Simulation summary

According to r²SCAN shifted to the HSE06 gap, La₄Ga₂O₉ cuspidine has an energy at which direct absorption first reaches 1 per micrometre of 5.50 eV, a calculated energy difference ΔE (absorption onset minus band gap) of 0.16 eV, an energy at which direct absorption first reaches 10 per micrometre of 6.18 eV, a coefficient of direct absorption for 589 nm light of 0.00 per μm and an ideal solar cell efficiency η (thickness L = 0.5 μm, direct absorption) of 0.0 %.
At the r²SCAN+rVV10 shifted to the HSE06 gap level, C₃H₆N₇NaO₂ (C2/c, No. 15) shows an energy at which direct absorption first reaches 1 per micrometre of 5.52 eV, a calculated energy difference ΔE (absorption onset minus band gap) of 0.00 eV, an energy at which direct absorption first reaches 10 per micrometre of 5.55 eV, a coefficient of direct absorption for 589 nm light of 0.00 per μm and an ideal solar cell efficiency η (thickness L = 0.5 μm, direct absorption) of 0.0 %.
According to r²SCAN+rVV10 shifted to the HSE06 gap, CsTl2Br2Cl (I4/mmm) has an energy at which direct absorption first reaches 1 per micrometre of 3.55 eV, a calculated energy difference ΔE (absorption onset minus band gap) of 0.02 eV, an energy at which direct absorption first reaches 10 per micrometre of 4.20 eV, a coefficient of direct absorption for 589 nm light of 0.00 per μm and an ideal solar cell efficiency η (thickness L = 0.5 μm, direct absorption) of 1.1 %.
According to r²SCAN+U shifted to the HSE06 gap, LaCoB₃O₇ (Cmme, No. 67) has an energy at which direct absorption first reaches 1 per micrometre of 4.97 eV, a calculated energy difference ΔE (absorption onset minus band gap) of 0.80 eV, an energy at which direct absorption first reaches 10 per micrometre of 6.06 eV, a coefficient of direct absorption for 589 nm light of 0.00 per μm and an ideal solar cell efficiency η (thickness L = 0.5 μm, direct absorption) of 0.0 %.
At the r²SCAN shifted to the HSE06 gap level, Na₄CeDy₃S₈ (R3̄m, No. 166) (remark: 4f levels left out) shows an energy at which direct absorption first reaches 1 per micrometre of 3.07 eV, a calculated energy difference ΔE (absorption onset minus band gap) of 0.30 eV, an energy at which direct absorption first reaches 10 per micrometre of 5.50 eV, a coefficient of direct absorption for 589 nm light of 0.00 per μm and an ideal solar cell efficiency η (thickness L = 0.5 μm, direct absorption) of 3.3 %.
According to r²SCAN+rVV10 shifted to the HSE06 gap, C2H2BrN3Zn (P21/c) has an energy at which direct absorption first reaches 1 per micrometre of 5.86 eV, a calculated energy difference ΔE (absorption onset minus band gap) of 0.03 eV, an energy at which direct absorption first reaches 10 per micrometre of 6.25 eV, a coefficient of direct absorption for 589 nm light of 0.00 per μm and an ideal solar cell efficiency η (thickness L = 0.5 μm, direct absorption) of 0.0 %.
At the r²SCAN+rVV10 shifted to the HSE06 gap level, RbNa₂NpI₆ (R3, No. 146) shows an energy at which direct absorption first reaches 1 per micrometre of 4.62 eV, a calculated energy difference ΔE (absorption onset minus band gap) of 1.01 eV, an energy at which direct absorption first reaches 10 per micrometre of 4.77 eV, a coefficient of direct absorption for 589 nm light of 0.00 per μm and an ideal solar cell efficiency η (thickness L = 0.5 μm, direct absorption) of 0.2 %.
According to r²SCAN+rVV10 shifted to the HSE06 gap, Li₂Pb₂O₃ (P2₁/c, No. 14) has an energy at which direct absorption first reaches 1 per micrometre of 3.33 eV, a calculated energy difference ΔE (absorption onset minus band gap) of 0.40 eV, an energy at which direct absorption first reaches 10 per micrometre of 3.58 eV, a coefficient of direct absorption for 589 nm light of 0.00 per μm and an ideal solar cell efficiency η (thickness L = 0.5 μm, direct absorption) of 2.0 %.
According to r²SCAN shifted to the HSE06 gap, K2MgPt2O6 (C2/m) has an energy at which direct absorption first reaches 1 per micrometre of 3.97 eV, a calculated energy difference ΔE (absorption onset minus band gap) of 0.23 eV, an energy at which direct absorption first reaches 10 per micrometre of 4.12 eV, a coefficient of direct absorption for 589 nm light of 0.00 per μm and an ideal solar cell efficiency η (thickness L = 0.5 μm, direct absorption) of 0.0 %.
According to r²SCAN shifted to the HSE06 gap, Tl₂Cu₃(SeO₃)₆ (P1̄, No. 2) has an energy at which direct absorption first reaches 1 per micrometre of 3.56 eV, a calculated energy difference ΔE (absorption onset minus band gap) of 0.08 eV, an energy at which direct absorption first reaches 10 per micrometre of 3.74 eV, a coefficient of direct absorption for 589 nm light of 0.00 per μm and an ideal solar cell efficiency η (thickness L = 0.5 μm, direct absorption) of 1.0 %.
At the r²SCAN+rVV10 shifted to the HSE06 gap level, SrI2 (Pnma) shows an energy at which direct absorption first reaches 1 per micrometre of 5.07 eV, a calculated energy difference ΔE (absorption onset minus band gap) of 0.37 eV, an energy at which direct absorption first reaches 10 per micrometre of 5.28 eV, a coefficient of direct absorption for 589 nm light of 0.00 per μm and an ideal solar cell efficiency η (thickness L = 0.5 μm, direct absorption) of 0.0 %.
At the r²SCAN shifted to the HSE06 gap level, Zn3(AsO4)2 (P21/c) shows an energy at which direct absorption first reaches 1 per micrometre of 5.10 eV, a calculated energy difference ΔE (absorption onset minus band gap) of 0.72 eV, an energy at which direct absorption first reaches 10 per micrometre of 5.74 eV, a coefficient of direct absorption for 589 nm light of 0.00 per μm and an ideal solar cell efficiency η (thickness L = 0.5 μm, direct absorption) of 0.0 %.
According to r²SCAN shifted to the HSE06 gap, Cs₄Mg₃F₁₀ (Cmce, No. 64) has an energy at which direct absorption first reaches 1 per micrometre of 8.74 eV, a calculated energy difference ΔE (absorption onset minus band gap) of 0.20 eV, an energy at which direct absorption first reaches 10 per micrometre of 9.55 eV, a coefficient of direct absorption for 589 nm light of 0.00 per μm and an ideal solar cell efficiency η (thickness L = 0.5 μm, direct absorption) of 0.0 %.
According to r²SCAN+rVV10 shifted to the HSE06 gap, C₂O₅F₂ (P4₁2₁2, No. 92) has an energy at which direct absorption first reaches 1 per micrometre of 7.26 eV, a calculated energy difference ΔE (absorption onset minus band gap) of 0.06 eV, an energy at which direct absorption first reaches 10 per micrometre of 7.62 eV, a coefficient of direct absorption for 589 nm light of 0.00 per μm and an ideal solar cell efficiency η (thickness L = 0.5 μm, direct absorption) of 0.0 %.
At the r²SCAN shifted to the HSE06 gap + spin-orbit coupling level, Na3PbIn3Br8 (R-3m) shows an energy at which direct absorption first reaches 1 per micrometre of 3.34 eV, a calculated energy difference ΔE (absorption onset minus band gap) of 0.53 eV, an energy at which direct absorption first reaches 10 per micrometre of 3.86 eV, a coefficient of direct absorption for 589 nm light of 0.00 per μm and an ideal solar cell efficiency η (thickness L = 0.5 μm, direct absorption) of 1.7 %.
According to r²SCAN+U shifted to the HSE06 gap, CsAg₂CeCl₆ (R3̄, No. 148) has an energy at which direct absorption first reaches 1 per micrometre of 5.33 eV, a calculated energy difference ΔE (absorption onset minus band gap) of 0.81 eV, an energy at which direct absorption first reaches 10 per micrometre of 6.08 eV, a coefficient of direct absorption for 589 nm light of 0.00 per μm and an ideal solar cell efficiency η (thickness L = 0.5 μm, direct absorption) of 0.0 %.
According to r²SCAN shifted to the HSE06 gap, RbHfF₅ (Cmce, No. 64) has an energy at which direct absorption first reaches 1 per micrometre of 9.51 eV, a calculated energy difference ΔE (absorption onset minus band gap) of 0.40 eV, an energy at which direct absorption first reaches 10 per micrometre of 9.88 eV, a coefficient of direct absorption for 589 nm light of 0.00 per μm and an ideal solar cell efficiency η (thickness L = 0.5 μm, direct absorption) of 0.0 %.
At the r²SCAN+rVV10 shifted to the HSE06 gap level, TiC₅H₅Cl₃ (P2₁/m, No. 11) shows an energy at which direct absorption first reaches 1 per micrometre of 3.78 eV, a calculated energy difference ΔE (absorption onset minus band gap) of 0.01 eV, an energy at which direct absorption first reaches 10 per micrometre of 3.90 eV, a coefficient of direct absorption for 589 nm light of 0.00 per μm and an ideal solar cell efficiency η (thickness L = 0.5 μm, direct absorption) of 0.3 %.
According to r²SCAN+rVV10 shifted to the HSE06 gap, CsLiPtBr₆ (P312, No. 149) has an energy at which direct absorption first reaches 1 per micrometre of 2.87 eV, a calculated energy difference ΔE (absorption onset minus band gap) of 0.02 eV, an energy at which direct absorption first reaches 10 per micrometre of 2.97 eV, a coefficient of direct absorption for 589 nm light of 0.00 per μm and an ideal solar cell efficiency η (thickness L = 0.5 μm, direct absorption) of 6.2 %.
According to r²SCAN shifted to the HSE06 gap, Rb2RaTa2O7 (I4/mmm) has an energy at which direct absorption first reaches 1 per micrometre of 4.68 eV, a calculated energy difference ΔE (absorption onset minus band gap) of 1.18 eV, an energy at which direct absorption first reaches 10 per micrometre of 4.77 eV, a coefficient of direct absorption for 589 nm light of 0.00 per μm and an ideal solar cell efficiency η (thickness L = 0.5 μm, direct absorption) of 0.1 %.
According to r²SCAN+rVV10 shifted to the HSE06 gap, SrSe (P63/mmc) has an energy at which direct absorption first reaches 1 per micrometre of 3.78 eV, a calculated energy difference ΔE (absorption onset minus band gap) of 0.49 eV, an energy at which direct absorption first reaches 10 per micrometre of 3.95 eV, a coefficient of direct absorption for 589 nm light of 0.00 per μm and an ideal solar cell efficiency η (thickness L = 0.5 μm, direct absorption) of 0.3 %.
At the r²SCAN shifted to the HSE06 gap level, kononovite (NaMg(SO₄)F) shows an energy at which direct absorption first reaches 1 per micrometre of 9.11 eV, a calculated energy difference ΔE (absorption onset minus band gap) of 1.23 eV, an energy at which direct absorption first reaches 10 per micrometre of 9.72 eV, a coefficient of direct absorption for 589 nm light of 0.00 per μm and an ideal solar cell efficiency η (thickness L = 0.5 μm, direct absorption) of 0.0 %.
At the r²SCAN+rVV10 shifted to the HSE06 gap level, C₁₂H₁₆N₂ (P2₁/c, No. 14) shows an energy at which direct absorption first reaches 1 per micrometre of 7.01 eV, a calculated energy difference ΔE (absorption onset minus band gap) of 0.03 eV, a coefficient of direct absorption for 589 nm light of 0.00 per μm and an ideal solar cell efficiency η (thickness L = 0.5 μm, direct absorption) of 0.0 %.
According to r²SCAN+rVV10 shifted to the HSE06 gap, Te₄O₉ (R3̄, No. 148) has an energy at which direct absorption first reaches 1 per micrometre of 3.77 eV, a calculated energy difference ΔE (absorption onset minus band gap) of 0.19 eV, an energy at which direct absorption first reaches 10 per micrometre of 3.89 eV, a coefficient of direct absorption for 589 nm light of 0.00 per μm and an ideal solar cell efficiency η (thickness L = 0.5 μm, direct absorption) of 0.3 %.